DFT results

With PBEsol, we obtain for TiOF2 (Cmmm) (on the lattice of NbOF2) (remark: doubtful: two programs disagree under PBEsol) an isotropic Poisson ratio (VRH) of 0.185.
With r2SCAN with HSE06 band edges, we obtain for a Cu antisite on the Nd site in CuNdS2 (P21/c) (growth conditions most conducive to defect formation) an E_form (E_F at midgap) of 1.10 eV.
With r²SCAN, we obtain for Co4Ge3PY2 (P4mm) a (ρλ)_max (worst transport axis) of 19.3 ×10⁻¹⁶ Ω m² and a charge-current spin polarization P_j of 14 %.
Calculations on C in an interstitial position in 2H-molybdenum(IV) sulfide (P63/mmc) with r2SCAN+rVV10 with HSE06 band edges yield a N_unpaired (q = -1) of 1 and a N_unpaired (q = -2) of 0.00.
Calculations on germanium ditelluride (GeTe2) (I-42d) (T = 600 K) with r2SCAN+rVV10 yield a median phonon mean free path for heat conduction of 6.9 nm, a median v_g of heat-carrying phonons of 1.3 km s⁻¹ and a median relaxation time of heat-carrying phonons of 5.2 ps.
Calculations on CoGeY (P63/mmc) with MACE-MPA-0 (machine-learned potential) (remark: without LO-TO splitting) yield a highest phonon wavenumber at q = 0 (without LO–TO splitting) of 234 cm⁻¹.
Calculations on the (001) surface of barium manganese arsenide (BaMn2As2) (I4/mmm) (top layer a half layer of Ba, then As) with r²SCAN (remark: The ionisation energy lies outside the usual range, so it may be wrong) yield a sphere-integrated magnetic moment of the topmost manganese atoms of 3.93 μ_B.
With r²SCAN, we obtain for H in an interstitial position complexed with a Ca-on-Al substitution in α-aluminium oxide (R-3c) a metastable charge-state transition level (0/−) referenced to the VBM of 5.90 eV and a metastable charge-state transition level (−/2−) referenced to the VBM of 4.31 eV.
With r2SCAN+U, we obtain for CoO6PbSe2 (Pna21) a mean atomic spin moment of cobalt including its induced spin density of 3 μ_B.
With r2SCAN+rVV10, we obtain for RuTe4W2 (P1) a single-crystal elastic constant C11 of 122 GPa, a single-crystal elastic constant C12 of 13.4 GPa, a single-crystal elastic constant C13 of 11.5 GPa, a single-crystal elastic constant C22 of 118 GPa, a single-crystal elastic constant C23 of 10.5 GPa and a single-crystal elastic constant C33 of 119 GPa.
Calculations on a N-on-O substitution in foordite tin niobate (8f (0.22, 0.06, 0.35), growth conditions giving the lowest defect formation energy) with r2SCAN with HSE06 band edges (remark: further charges may be stable) yield an E_f(q = 0, E_F = E_VBM) of 2.52 eV and an E_f(q = -1, E_F = E_VBM) of 2.96 eV.
With r²SCAN, we obtain for the (011) surface of CuHfSe3Tl (Cmcm) (top layer Cu, then Se, from the bulk band edges) a surface ionization energy of 4.9 eV.
With r2SCAN with HSE06 band edges, we obtain for Ho on Sr's site in Ba3SrZn2W2O12 (R3m) (remark: further charges may be stable) an emission bandwidth at room temperature for hole capture by a center of charge 0 of 0.63 eV.
With r2SCAN+U, we obtain for dicesium uranium hexabromide (Cs2UBr6) (Fm-3m) an E_VBM − E_VBM(opposite spin) of 0.91 eV and a CBM offset between the two spin channels of 1.00 eV.
Calculations on the (101) surface of Ni3Pt2 (I4/mmm) (7.9 Å thick film) with PBEsol+DMFT yield a largest persistent d-electron local moment in the paramagnet of 0.750 μ_B, a largest unscreened (instantaneous) d-shell local moment of 1.057 μ_B and a quasiparticle mass enhancement factor m*/m_b of 2.263.
With HSE06, we obtain for Mg4SeTe4Zn (Cm) (+0.75% (001) biaxial strain) an a-axis lattice constant of 14.87 angstrom, a lattice parameter b of 4.483 angstrom, a lattice parameter c of 10.89 angstrom, a ρ of 3.973 g/cm3, a mean nearest-neighbour distance of 2.675 angstrom and a shortest Zn–neighbor distance in the first coordination shell of 2.501 angstrom.
With PBE0, we obtain for CsCl-type caesium bromide a calculated band gap of 6.2 eV. Measurements on it find a band gap of 7.3 eV.
Calculations on BaLuAuSe3 (Cmcm) with HSE06 yield a calculated band gap of 2.0 eV.
With r2SCAN+rVV10, we obtain for In5Te6 (C2/m) a volume of 30 A^3/atom.
With PBE0, we obtain for Al on Zr's site next to Sr on Hf's site in HfZrO4 (Pc) (an ordered alloy) (remark: the host may rearrange around Al_Zr–Sr_Hf(-1)) a binding energy E_b (Al(Zr)′ + Sr(Hf)^{×} → (Al(Zr)-Sr(Hf))′, > 0 is attractive) of 1.22 eV.
With r2SCAN with HSE06 band edges, we obtain for the Ga vacancy in α-Ga4GeO8 (4i site at (0.46, 0, 0.28), under the growth conditions most favorable for the defect) an E_f(q = +3, E_F = E_VBM) of 2.60 eV, an E_f(q = +2, E_F = E_VBM) of 3.16 eV, an E_f(q = +1, E_F = E_VBM) of 4.12 eV, an E_f(q = -2, E_F = E_VBM) of 8.75 eV and an E_f(q = -3, E_F = E_VBM) of 11.42 eV.
With r²SCAN, we obtain for Nb5Pd2Ta2 (P-1) (remark: metallic, and in good metals electrons carry most of the heat) a K/μ of 3.50, a longitudinal elastic wave velocity (v_l) of 4.83 km s⁻¹, a v_t of 2.20 km s⁻¹, a mean sound speed of 2.48 km s⁻¹, a Debye temperature T_D of 286 K and a κ_min of 0.77 W/m·K.
Calculations on GaLiO4Si (Pna21) with r²SCAN yield a principal component of the electric field gradient at the lithium site of 0.107 ×10²¹ V/m², an asymmetry parameter η of the Li EFG tensor of 0.72, a size of the Li NMR quadrupolar coupling C_Q of 0.103 MHz, a frequency of the uppermost Li NQR line of 0.056 MHz, a principal component of the electric field gradient at the gallium site of -1.24 ×10²¹ V/m² and an asymmetry parameter η of the Ga EFG tensor of 0.81.
Calculations on NaSbF4 (P21/c) with r2SCAN+rVV10 yield a single-crystal elastic constant C44 of 5.1 GPa, a single-crystal elastic constant C55 of 13.3 GPa, a single-crystal elastic constant C66 of 10.4 GPa, a single-crystal elastic constant C15 of -10.2 GPa, a single-crystal elastic constant C25 of -7.9 GPa and a single-crystal elastic constant C35 of -5.0 GPa.